First-principles data

a-GeSiTeSe (atomic ratio Ge:Si:Te:Se = 23:5:62:10); r²SCAN+rVV10 (remark: a learned potential made the glass; its conductivities tend to be high); κ$_{min}$ (Cahill-Pohl, 300 K): 0.24 W/m-K; Cahill-Pohl minimum thermal conductivity at high temperature: 0.25 W/m-K; longitudinal wave velocity: 2.19 km s⁻¹; shear sound velocity: 1.22 km s⁻¹
Nb$_3$Se$_2$Ta (C2/m); r²SCAN; elastic stiffness constant C$_{46}$: -5.5 GPa
YVO4 (Cmcm), interstitial H; r²SCAN with HSE06 band edges; number of unpaired electrons in the +1 charge state: 0.00; number of unpaired electrons in the 0 charge state: 1
La2Al2SiGeO10 (C2); OFR2; effective mass of electrons: 0.47 m_e